Boltzmann equation in the hybrid HSE06 gives tetragonal spinel CoMn2O4 (temperature: 300) an average fractional linewidth Γ/ω at T = 300 K from the HSE06 phonon BTE of 1.42 % and a HSE06 BTE fraction of phonon thermal conductivity arising from intermode tunneling at 300 K of 2.82 %.